Simulation summary

niobium disulphide (NbS2) [#205] by PBEsol+DMFT => coefficient of the T-linear term in the electronic heat capacity 12.126 mJ/(mol K²) [expt.: NbS2 (phase not stated): Sommerfeld coefficient 10.71 mJ/(mol K²)]